Computed values

Task: estimate the PBEsol result for GaAl3SbAs3 (space group P3m1).
Answer: volume of the unit cell 195.3 Å³, number of formula units Z 1 and volume per atom 24.41 Å³

Task: estimate the r2SCAN result for LiNiAl2 (space group Fm-3m).
Answer: cell volume V (Z = 4) 198.9 Å³

Task: estimate the r2SCAN result for MoCu2Al (space group P4mm).
Answer: unit cell volume (4 atoms) 52.75 Å³ and volume per atom 13.19 Å³

Q: What does r2SCAN give for Mg6La4CuAg (space group Fmm2)?
A: The volume of the unit cell is 1278 Å³, the number of atoms in the cell is 48 and the volume per atom is 26.62 Å³.

Task: estimate the MACE-MPA-0 (machine-learned potential) result for TaHfCN (space group R3m).
Answer: conventional cell volume (hexagonal axes, 12 atoms) 136.7 Å³

Task: estimate the HISS+SOC result for Ba4As (space group Pm-3m).
Answer: unit cell volume 285.8 Å³ and number of formula units Z 1

Q: What does r2SCAN give for TiIr2 (space group C2/m)?
A: The volume of the conventional unit cell (12 atoms) is 174.4 Å³.

Task: estimate the HSE06 result for Li4LaSb3O8 (space group I4mm).
Answer: volume of the unit cell (Z = 2) 441.4 Å³